Simulation summary

formula & symmetry & case & theory & remark & result \\
\hline
rhombohedral V₂Ba₃S₈ & R-3m, rhombohedral & - & r2SCAN+rVV10 shifted to the HSE06 gap & - & ordinary refractive index at 589 nm 3.07; refractive index for 589 nm light polarised parallel to the c-axis 2.93 \\
cubic scandium nitride & - & Scᵢ, in the growth that favours it most & r2SCAN with HSE06 band edges & further charges may be stable & midgap formation energy 4.99 eV \\
Ca3O2(SO4) & Cmc21 & - & r2SCAN shifted to the HSE06 gap & - & na(589 nm) 1.70; refractive index n along [010] at λ = 589 nm 1.67; refractive index for 589 nm light polarised parallel to the c-axis 1.72 \\
Mg14ZnCoO16 & P4/mmm & - & r²SCAN & - & average on-site plus induced spin moment μs per Co 2.95 Bohr magnetons \\
orthorhombic IrSbS & Pca2₁, orthorhombic & at 600 K & r²SCAN & - & median mean free path (MFP) of heat-conducting phonons 53 nm; median group velocity of heat-carrying phonons 2.7 km/s; τ_median of heat-conducting phonons 20 ps \\
tetragonal AlTiSc₂ & P4/mmm, tetragonal & - & r²SCAN & - & absorption cross section per particle volume (C_abs/V) for a small sphere immersed in water, 400 to 700 nm 19 μm²/μm³; absorption cross section per particle volume (C_abs/V) for a small sphere immersed in water, 700 to 1350 nm 4.6 μm²/μm³ \\
Y7Cu3Te12 & P1 & - & r2SCAN+rVV10 & - & electron DOS effective mass 1.1 mₑ; 300 K effective density of conduction-band states NC 2.7e+19 cm^-3; energy separation between the two lowest conduction bands 0.29 eV; hole effective mass 0.51 mₑ; mdh* 0.83 mₑ; effective density of states for holes at T = 300 K 1.9e+19 cm^-3 \\
rhombohedral Zn₃Rh₄Hf & R-3m, rhombohedral & - & r²SCAN & - & free-carrier plasma energy without interband screening 4.76 eV; unscreened plasma energy (minimum over polarisation directions) 4.30 eV; lowest-energy plasmon 14.27 eV; solar absorptivity of the opaque material 45 %; luminous transmittance of a 10 nm thick film 26 %; spectral width of the hyperbolic regime 0.00 eV \\
tetragonal TiHf₃O₈ & I-42m, tetragonal & (1 1 2) face, top layer 2 O, then O, from the bulk band edges & HSE & - & surface electron affinity (EA) 3.3 eV \\
cubic AgNaCs₂F₆ & Fm-3m, cubic & at 300 K & r²SCAN & - & median mean free path (MFP) of heat-conducting phonons 20 nm; median group velocity of heat-carrying phonons 2.0 km/s; τ_median of heat-conducting phonons 9.1 ps \\
orthorhombic CrSeI & Cmcm, orthorhombic & - & r2SCAN+rVV10 & - & formation enthalpy -0.7 eV per atom \\
tetragonal PtLaGe & I4₁md, tetragonal & - & r²SCAN & - & C11 151 GPa; C12 71.0 GPa; C13 90.1 GPa; C33 183 GPa; C44 27.9 GPa; C66 33.1 GPa \\
hexagonal Sn₃AlTi₅ & P6₃/mcm, hexagonal & - & r²SCAN & - & mean Ti Bader volume 12.6 Å^3; mean Al Bader volume 18.4 Å^3; mean Sn Bader volume 27.3 Å^3 \\
monoclinic La₂O₂(CO₃) (lanthanum oxycarbonate) & C2/c, monoclinic & valence-band holes & HSE06+SOC & - & thermopower S with 1e+18 carriers/cm³ at 900 K 759 uV/K; thermopower S with 1e+19 carriers/cm³ at 900 K 560 uV/K; thermopower S with 1e+20 carriers/cm³ at 900 K 362 uV/K; thermopower S with 1e+21 carriers/cm³ at 900 K 162 uV/K \\
hexagonal RuLi₃ & P6₃/mmc, hexagonal & on the lattice of Mg3Ru & GGA-PBEsol & - & average nearest-neighbor distance 2.726 Å; average Li-site bond length (12 nearest neighbors) 2.914 Å \\
monoclinic TaTi₂C₂ & C2/c, monoclinic & Hᵢ & r²SCAN & - & Eb of one added H atom 0.67 eV; relaxation volume of one H interstitial 0.2 Å^3; change in the cell's net magnetic moment due to a single hydrogen interstitial 0.00 Bohr magnetons \\